{"formula": "Al4Cr3Fe", "sg": "No. 123", "xc": "PET-OMat-S (machine-learned potential)", "remark": "not the ground state", "conventional cell volume (8 atoms) [Å³]": 107.1}
{"formula": "BST50", "sg": "No. 123", "xc": "DFT (PBEsol)", "cell volume V (10 atoms) [Å³]": 122.4, "volume per atom [Å³]": 12.24}
{"formula": "Fr2PdP2", "sg": "Cmcm", "xc": "r2SCAN+rVV10", "volume of the unit cell (20 atoms) [Å³]": 651.8}
{"formula": "GeO12V5", "sg": "No. 65", "xc": "DFT (r2SCAN)", "cell volume [Å³]": 348.5, "number of formula units Z": 2}
{"formula": "Fe4C13O12S4", "sg": "P-1", "xc": "r2SCAN+rVV10", "unit-cell volume [Å³]": 1041, "number of formula units Z": 2, "volume per atom [Å³]": 15.77}
{"formula": "LiZr3Pd2N", "sg": "Pmma", "xc": "DFT (r2SCAN)", "unit-cell volume [Å³]": 234.1, "number of formula units Z": 2, "volume per atom [Å³]": 16.72}
{"formula": "MoReSi", "sg": "P-62m", "xc": "BEEF-vdW", "volume of the unit cell (9 atoms) [Å³]": 129.0}
{"formula": "Na2Cu2ZrS4", "sg": "C2/m", "xc": "DFT (r2SCAN)", "unit cell volume [Å³]": 331.9, "number of atoms in the cell": 18}